Calculated properties

DFT-r2SCAN gives gamma′-vanadia (calculated at 300 K) a frequency below which heat is carried (50%) of 59 cm-1 and a frequency below which heat is carried (90%) of 319 cm-1.